LiAgP2 in Cc
functional: r2SCAN meta-GGA
distance to the next valence band: 0.63 eV